When monoclinic yttrium orthoniobate (temperature: 600) is calculated with Boltzmann equation in PET-MAD (on a structure that the potential relaxed and DFT didn't), the κ-weighted median phonon MFP (MLIP, BTE, 600 K) is 4.4 nm.